Simulation summary

1. monoclinic disodium tellurate (Na₂TeO₄) (C2/c): PBE total spin moment per formula unit 0.00 μB
2. orthorhombic HfVN₂ (Imm2): PBEsol (remark: another spin order may be lower) total spin moment per formula unit 0.70 μB
3. LiAgV2F8 (Cmcm): r2SCAN (remark: another spin order may be lower) total spin moment per formula unit 4.00 μB
4. monoclinic Mn₆Bi₃SeS₂ (C2/m): LDA (remark: another spin order may be lower) total spin moment per formula unit 25.42 μB
5. trigonal RbSnF₃ (P31c): r2SCAN total spin moment per formula unit 0.00 μB
6. CaIrO3 (Cmcm): rev-vdW-DF2 (remark: in its own antiferromagnetic order) total spin moment per formula unit 0.00 μB
7. monoclinic RbHoP₂O₇ (P2₁/c): r2SCAN+rVV10 (remark: 4f moments left out) total spin moment per formula unit 0.00 μB
8. 1T-hafnium(IV) telluride (P-3m1): r2SCAN+D4 total spin moment per formula unit 0.00 μB
9. orthorhombic LaAgO₃ (Pnma): r2SCAN total spin moment per formula unit 0.00 μB
10. NbRe2C2 (R-3m): r2SCAN total spin moment per formula unit 0.00 μB
11. orthorhombic CoPdZrO₆ (Pca2₁): r2SCAN+U (remark: the magnetic order is undecided) total spin moment per formula unit 1.00 μB
12. tetragonal CaBeO₂ (I-42d): r2SCAN total spin moment per formula unit 0.00 μB
13. hexagonal FeCo₄Pt (P6/mmm): r2SCAN+rVV10 total spin moment per formula unit 10.75 μB
14. ullmannite-type PdSbS (P213): r2SCAN total spin moment per formula unit 0.00 μB
15. tetragonal Li₂RhF₇ (P4₂/m): PBE total spin moment per formula unit 0.00 μB
16. cubic NaScIn₂F₆ (Fm-3m): PBE total spin moment per formula unit 0.00 μB
17. orthorhombic CsRb(OCN)₂ (Pma2): r2SCAN total spin moment per formula unit 0.00 μB
18. orthorhombic NdRhSn₂ (Cmcm): r2SCAN (remark: 4f moments left out) total spin moment per formula unit 0.00 μB
19. monoclinic Mn₃Pd₇ (C2/m): LDA (remark: not the ground state) total spin moment per formula unit 13.28 μB
20. monoclinic RaS·8H₂O (P2): r2SCAN+rVV10 total spin moment per formula unit 0.00 μB
21. cubic TiPtAl₂ (Fm-3m): AM05 (remark: another spin order may be lower) total spin moment per formula unit 1.99 μB
22. orthorhombic Eu₂Zn₄Si₃Ge (Amm2): HSE06 (remark: another spin order may be lower) total spin moment per formula unit 13.99 μB
23. orthorhombic RhIrB (Fdd2): r2SCAN total spin moment per formula unit 0.26 μB
24. orthorhombic MgFePdPt (Pmmm): r2SCAN (remark: another spin order may be lower) total spin moment per formula unit 3.70 μB